First-principles data

[r²SCAN+rVV10] P6/mmm YSi2(10-10) on P-4m2 AlInAs2(100) [zincblende (110)] (remark: this method failed a lab check: work of separation): work of separation = 0.899 J/m2
[r²SCAN+rVV10] indium(I) iodide (010) (Cmcm) with a cadmium oxide (100) (Fm3̄m) overlayer: work of separation = 0.628 J/m2, minimum interfacial distance = 2.60 Å, interface dipole = -0.350 eV
[r²SCAN+rVV10] BaMg₂As₂(0001) (P3̄m1) with an indium monosulfide (010) (Pnnm) overlayer: work of separation = 0.96 J/m2, minimum interfacial distance = 2.45 Å, interface dipole = 1.91 eV
[r²SCAN+rVV10] P63/mmc NbSe2(0001) on Fm-3m GdSb(100): work of separation = 0.77 J/m2, minimum interfacial distance = 3.01 Å, work function difference (film minus the substrate) = 1.72 eV
[r²SCAN+rVV10] lanthanum rhodate (110) (Pnma) with a Zn₂PN₃(100) (Cmc2₁) overlayer: work of separation = 1.97 J/m2, minimum interfacial distance = 1.94 Å, interface dipole = 1.23 eV
[r²SCAN+rVV10] Fm-3m TaN(100) on F-43m BeS(100) (remark: this method failed a lab check: work of separation): work of separation = 1.54 J/m2
[r²SCAN+rVV10] zinc silicon nitride (010) (Pna2₁) with a beryllium aluminate (101) (Pnma) overlayer: work of separation = 2.10 J/m2, minimum interfacial distance = 1.66 Å, interface dipole = -0.941 eV
[r²SCAN+rVV10] tantalum nitride (100) (Fm3̄m) with a dimolybdenum nitride (001) (I4₁/amd) overlayer: work of separation = 4.31 J/m2, minimum interfacial distance = 2.09 Å, work function difference (film minus the substrate) = 0.551 eV
[r²SCAN+rVV10] aluminum antimonide (110) (F4̄3m) with an YPt₂(110) (Fd3̄m) overlayer (remark: this method failed a lab check: work of separation): work of separation = 2.19 J/m2
[r²SCAN+rVV10] Fm-3m Pt(110) on I4mm BaSrTi2O6(100) [perovskite (110)], fit 2 (remark: this method failed a lab check: work of separation): work of separation = 1.54 J/m2
[r²SCAN+rVV10] gallium arsenide (110) (F4̄3m) with a SmSF(001) (P4/nmm) overlayer: work of separation = 0.695 J/m2, minimum interfacial distance = 2.48 Å, interface dipole = -0.236 eV
[r²SCAN+rVV10] Im-3m Li(110) on I4/mcm Ni2B(101), fit 3: work of separation = 2.72 J/m2, minimum interfacial distance = 2.26 Å, work function difference (film minus the substrate) = -1.70 eV
[r²SCAN+rVV10] P63mc MoN(11-20) on P6/mmm HfB2(11-20): work of separation = 3.78 J/m2, minimum interfacial distance = 1.51 Å, work function difference (film minus the substrate) = -0.27 eV
[r²SCAN+rVV10] ruthenium diboride-structured osmium diboride (110) covered by nickel monoaluminide (110): work of separation = 3.41 J/m2, W_adh (upper limit 2 × metal surface energy) = 3.41 J/m2, equilibrium contact angle = 45 degrees, interfacial spacing d = 1.60 Å
[r²SCAN+rVV10] NaInSe₂(101̄4) (R3̄m) with a Zr₃Te(110) (I4̄) overlayer (remark: this method failed a lab check: work of separation): work of separation = 2.58 J/m2
[r²SCAN+rVV10] copper indium telluride (110) (I4̄2d) with a lithium iodide (100) (Fm3̄m) overlayer: work of separation = 0.276 J/m2, minimum interfacial distance = 2.92 Å, interface dipole = -0.595 eV
[r²SCAN+rVV10] MnP-structured nickel germanide (210) covered by gold(111): work of separation = 2.09 J/m2, W_adh (upper limit 2 × metal surface energy) = 2.09 J/m2, equilibrium contact angle = 45 degrees, interfacial spacing d = 1.74 Å
[r²SCAN+rVV10] sodium yttrium sulfide (0001) (R3̄m) with a silver copper sulfide (100) (Cmcm) overlayer, lattice match 2: work of separation = 0.545 J/m2, minimum interfacial distance = 2.59 Å, interface dipole = 2.35 eV
[r²SCAN+rVV10] magnesium sulfide (100) (Fm3̄m) with a beryllium(0001) (P6₃/mmc) overlayer (remark: this method failed a lab check: work of separation): work of separation = 0.41 J/m2
[r²SCAN+rVV10] dimolybdenum nitride (001) (I4₁/amd) with a tungsten carbide (101̄0) (P6̄m2) overlayer: work of separation = 4.35 J/m2, minimum interfacial distance = 2.00 Å, work function difference (film minus the substrate) = 1.80 eV
[r²SCAN+rVV10] I4/mmm In(001) on P4/mbm Hf3Ge2(100): work of separation = 2.28 J/m2, minimum interfacial distance = 2.79 Å, work function difference (film minus the substrate) = 0.494 eV
[r²SCAN+rVV10] strontium metatantalate (101) (Pnma) with a cesium azide (100) (I4/mcm) overlayer: work of separation = 0.827 J/m2, minimum interfacial distance = 2.25 Å, interface dipole = 1.21 eV
[r²SCAN+rVV10] rock salt-structured zirconium carbide (001) covered by lithium(110): work of separation = 1.60 J/m2, W_adh (upper limit 2 × metal surface energy) = 1.10 J/m2, equilibrium contact angle = 0 degrees, interfacial spacing d = 1.94 Å
[r²SCAN+rVV10] Ca₄As₂O(001) (I4/mmm) with a calcium bromide (010) (Pnnm) overlayer: work of separation = 0.26 J/m2, minimum interfacial distance = 3.06 Å, interface dipole = 1.03 eV
[r²SCAN+rVV10] RuAl₂(001) (Fddd) with a BiTi₈O₇(010) (Cmmm) overlayer (remark: this method failed a lab check: work of separation): work of separation = 2.33 J/m2
[r²SCAN+rVV10] tin dioxide (100) (P4₂/mnm) with an aluminum arsenide (110) (F4̄3m) overlayer: work of separation = 1.35 J/m2, minimum interfacial distance = 1.76 Å, interface dipole = -0.572 eV
[r²SCAN+rVV10] SiGe(110) (F4̄3m) with a TmIn₃(110) (Pm3̄m) overlayer (remark: this method failed a lab check: work of separation): work of separation = 1.94 J/m2
[r²SCAN+rVV10] InGaN₂(110) (Pmc2₁) [wurtzite (10-10)] with a HZO(101) (P1̄) [baddeleyite (-101)] overlayer: work of separation = 1.86 J/m2, minimum interfacial distance = 1.94 Å, interface dipole = -0.42 eV
[r²SCAN+rVV10] I4/mcm Zr2Si(101) on P63/mmc BN(0001) (remark: this method failed a lab check: work of separation): work of separation = 0.456 J/m2
[r²SCAN+rVV10] sodium magnesium fluoride (001) (Pnma) with a ruthenium aluminide (100) (Pm3̄m) overlayer (remark: this method failed a lab check: work of separation): work of separation = 0.91 J/m2
[r²SCAN+rVV10] SrCaSn(100) (Pnma) with a titanium disilicide (010) (Cmcm) overlayer (remark: this method failed a lab check: work of separation): work of separation = 1.36 J/m2
[r²SCAN+rVV10] Pd(111) on ZrO2(210) (polar orthorhombic hafnia structure) (remark: this method failed a lab check: a work of adhesion's change between two substrates): work of separation = 1.42 J/m2, W_adh (upper limit 2 × metal surface energy) = 1.42 J/m2, equilibrium contact angle = 104 degrees